When PdSrGe2Si in I4mm is calculated with r2SCAN meta-GGA, the unscreened free-electron (Drude) plasma energy is 5.45 eV, the minimum unscreened ħω_p over polarizations is 4.41 eV, the ħω of the lowest plasmon is 14.21 eV, the LSPR quality factor −ε′/ε″ (λ = 633 nm) is 0.18, the solar-weighted absorptance of an optically thick sample is 40 % and the luminous transmittance of a 10 nm thick film is 36 %.
When Pt3Te8 in R-3 is calculated with r2SCAN+rVV10, the unscreened free-electron (Drude) plasma energy is 3.97 eV, the minimum unscreened ħω_p over polarizations is 3.59 eV, the LSPR quality factor −ε′/ε″ (λ = 633 nm) is 0.27, the solar-weighted absorptance of an optically thick sample is 38 %, the luminous transmittance of a 10 nm thick film is 25 % and the average interband contribution to Im(ε) in the 800–2500 nm range is 44.
When GaVTaC in P-3m1 is calculated with r2SCAN meta-GGA, the unscreened free-electron (Drude) plasma energy is 3.99 eV, the minimum unscreened ħω_p over polarizations is 2.31 eV, the ħω of the lowest plasmon is 20.53 eV, the solar-weighted absorptance of an optically thick sample is 47 %, the luminous transmittance of a 10 nm thick film is 25 % and the width of the photon-energy range with hyperbolic dispersion is 0.00 eV.
We ran r2SCAN meta-GGA on Ru2V3Nb in Cmmm and found that its unscreened free-electron (Drude) plasma energy is 4.60 eV, its minimum unscreened ħω_p over polarizations is 4.15 eV, its ħω of the lowest plasmon is 11.14 eV, its LSPR quality factor −ε′/ε″ (λ = 633 nm) is 0.02, its solar-weighted absorptance of an optically thick sample is 33 % and its luminous transmittance of a 10 nm thick film is 11 %.
When Hf3Rh2CuAl3 in P-62m is calculated with r2SCAN meta-GGA, the unscreened free-electron (Drude) plasma energy is 3.46 eV, the minimum unscreened ħω_p over polarizations is 1.71 eV, the ħω of the lowest plasmon is 16.99 eV, the solar-weighted absorptance of an optically thick sample is 41 %, the luminous transmittance of a 10 nm thick film is 19 % and the width of the photon-energy range with hyperbolic dispersion is 0.39 eV.
When Ag2MgGd in Fm-3m is calculated with r2SCAN meta-GGA, the unscreened free-electron (Drude) plasma energy is 4.81 eV, the ħω of the lowest plasmon is 11.35 eV, the LSPR quality factor −ε′/ε″ (λ = 633 nm) is 0.77, the solar-weighted absorptance of an optically thick sample is 36 %, the luminous transmittance of a 10 nm thick film is 45 % and the average interband contribution to Im(ε) in the 800–2500 nm range is 26.
We ran r2SCAN meta-GGA on In5AgZr4 in P4/mmm and found that its unscreened free-electron (Drude) plasma energy is 4.46 eV, its minimum unscreened ħω_p over polarizations is 3.34 eV, its ħω of the lowest plasmon is 14.02 eV, its solar-weighted absorptance of an optically thick sample is 46 %, its luminous transmittance of a 10 nm thick film is 23 % and its width of the photon-energy range with hyperbolic dispersion is 0.00 eV.
We ran r2SCAN meta-GGA on Ga5Ag12Sr2 in R-3m and found that its unscreened free-electron (Drude) plasma energy is 4.07 eV, its minimum unscreened ħω_p over polarizations is 3.91 eV, its ħω of the lowest plasmon is 9.21 eV, its LSPR quality factor −ε′/ε″ (λ = 633 nm) is 1.3, its solar-weighted absorptance of an optically thick sample is 25 % and its luminous transmittance of a 10 nm thick film is 31 %.
When Ni4Sr2GeSi in P-3m1 is calculated with r2SCAN meta-GGA, the unscreened free-electron (Drude) plasma energy is 5.39 eV, the minimum unscreened ħω_p over polarizations is 1.51 eV, the ħω of the lowest plasmon is 12.46 eV, the LSPR quality factor −ε′/ε″ (λ = 633 nm) is 0.10, the solar-weighted absorptance of an optically thick sample is 43 % and the luminous transmittance of a 10 nm thick film is 38 %.
When Y4AuAl3 in P4/mmm is calculated with r2SCAN meta-GGA, the unscreened free-electron (Drude) plasma energy is 3.38 eV, the minimum unscreened ħω_p over polarizations is 2.58 eV, the ħω of the lowest plasmon is 13.10 eV, the LSPR quality factor −ε′/ε″ (λ = 633 nm) is 0.12, the solar-weighted absorptance of an optically thick sample is 42 % and the luminous transmittance of a 10 nm thick film is 21 %.
When Pd4CuZn5 in P4/mmm is calculated with r2SCAN meta-GGA, the unscreened free-electron (Drude) plasma energy is 6.97 eV, the minimum unscreened ħω_p over polarizations is 6.59 eV, the ħω of the lowest plasmon is 11.80 eV, the LSPR quality factor −ε′/ε″ (λ = 633 nm) is 1.2, the solar-weighted absorptance of an optically thick sample is 28 % and the luminous transmittance of a 10 nm thick film is 42 %.
When GaIrFeTa in F-43m is calculated with r2SCAN meta-GGA, the unscreened free-electron (Drude) plasma energy is 2.95 eV, the ħω of the lowest plasmon is 16.74 eV, the solar-weighted absorptance of an optically thick sample is 51 %, the luminous transmittance of a 10 nm thick film is 23 % and the average interband contribution to Im(ε) in the 800–2500 nm range is 26.
We ran r2SCAN+rVV10 on La3NTeSe in P21/m and found that its unscreened free-electron (Drude) plasma energy is 1.44 eV, its minimum unscreened ħω_p over polarizations is 1.12 eV, its ħω of the lowest plasmon is 1.65 eV, its above-plasmon transparency window width is 0.00 eV, its solar-weighted absorptance of an optically thick sample is 66 % and its luminous transmittance of a 10 nm thick film is 71 %.
We ran r2SCAN meta-GGA on NbRhB3 in Cmcm and found that its unscreened free-electron (Drude) plasma energy is 4.29 eV, its minimum unscreened ħω_p over polarizations is 3.45 eV, its ħω of the lowest plasmon is 22.82 eV, its solar-weighted absorptance of an optically thick sample is 42 %, its luminous transmittance of a 10 nm thick film is 18 % and its width of the photon-energy range with hyperbolic dispersion is 0.00 eV.
When Al2Ag4Ca in I4/mmm is calculated with r2SCAN meta-GGA, the unscreened free-electron (Drude) plasma energy is 5.68 eV, the minimum unscreened ħω_p over polarizations is 5.04 eV, the ħω of the lowest plasmon is 10.65 eV, the LSPR quality factor −ε′/ε″ (λ = 633 nm) is 0.57, the solar-weighted absorptance of an optically thick sample is 31 % and the luminous transmittance of a 10 nm thick film is 26 %.
When PtHf2Ge2 in C2/m is calculated with r2SCAN meta-GGA, the unscreened free-electron (Drude) plasma energy is 2.66 eV, the minimum unscreened ħω_p over polarizations is 2.39 eV, the ħω of the lowest plasmon is 18.76 eV, the solar-weighted absorptance of an optically thick sample is 47 %, the luminous transmittance of a 10 nm thick film is 21 % and the width of the photon-energy range with hyperbolic dispersion is 0.00 eV.
When NaEuS2 in R-3m is calculated with r2SCAN meta-GGA, the unscreened free-electron (Drude) plasma energy is 1.45 eV, the minimum unscreened ħω_p over polarizations is 0.75 eV, the ħω of the lowest plasmon is 14.66 eV, the solar-weighted absorptance of an optically thick sample is 83 %, the luminous transmittance of a 10 nm thick film is 85 % and the width of the photon-energy range with hyperbolic dispersion is 0.14 eV.
When MnFeRhSi in F-43m is calculated with r2SCAN meta-GGA, the unscreened free-electron (Drude) plasma energy is 2.26 eV, the ħω of the lowest plasmon is 19.88 eV, the solar-weighted absorptance of an optically thick sample is 46 %, the luminous transmittance of a 10 nm thick film is 21 % and the average interband contribution to Im(ε) in the 800–2500 nm range is 37.
When AgCuY2 in Fm-3m is calculated with r2SCAN meta-GGA, the unscreened free-electron (Drude) plasma energy is 5.10 eV, the ħω of the lowest plasmon is 11.75 eV, the LSPR quality factor −ε′/ε″ (λ = 633 nm) is 0.53, the solar-weighted absorptance of an optically thick sample is 39 %, the luminous transmittance of a 10 nm thick film is 52 % and the average interband contribution to Im(ε) in the 800–2500 nm range is 29.
We ran r2SCAN meta-GGA on Mg4ScY3 in P4/mmm and found that its unscreened free-electron (Drude) plasma energy is 3.51 eV, its ħω of the lowest plasmon is 11.64 eV, its LSPR quality factor −ε′/ε″ (λ = 633 nm) is 0.15, its solar-weighted absorptance of an optically thick sample is 44 %, its luminous transmittance of a 10 nm thick film is 28 % and its width of the photon-energy range with hyperbolic dispersion is 0.00 eV.
We ran r2SCAN meta-GGA on CaNi2Al in P63/mmc and found that its unscreened free-electron (Drude) plasma energy is 5.55 eV, its minimum unscreened ħω_p over polarizations is 3.25 eV, its ħω of the lowest plasmon is 6.31 eV, its LSPR quality factor −ε′/ε″ (λ = 633 nm) is 0.32, its solar-weighted absorptance of an optically thick sample is 39 % and its luminous transmittance of a 10 nm thick film is 36 %.
When Al5CuRh6 in Cmmm is calculated with r2SCAN meta-GGA, the unscreened free-electron (Drude) plasma energy is 4.36 eV, the minimum unscreened ħω_p over polarizations is 4.09 eV, the ħω of the lowest plasmon is 19.89 eV, the solar-weighted absorptance of an optically thick sample is 45 %, the luminous transmittance of a 10 nm thick film is 26 % and the width of the photon-energy range with hyperbolic dispersion is 0.00 eV.
We ran r2SCAN meta-GGA on Ba2Pd3ZnSn4 in P-4m2 and found that its unscreened free-electron (Drude) plasma energy is 4.42 eV, its minimum unscreened ħω_p over polarizations is 3.22 eV, its ħω of the lowest plasmon is 11.39 eV, its LSPR quality factor −ε′/ε″ (λ = 633 nm) is 0.57, its solar-weighted absorptance of an optically thick sample is 39 % and its luminous transmittance of a 10 nm thick film is 39 %.
We ran r2SCAN meta-GGA on ScPd7Sb2 in I4/mmm and found that its unscreened free-electron (Drude) plasma energy is 4.13 eV, its minimum unscreened ħω_p over polarizations is 4.00 eV, its LSPR quality factor −ε′/ε″ (λ = 633 nm) is 0.08, its solar-weighted absorptance of an optically thick sample is 41 %, its luminous transmittance of a 10 nm thick film is 18 % and its width of the photon-energy range with hyperbolic dispersion is 0.00 eV.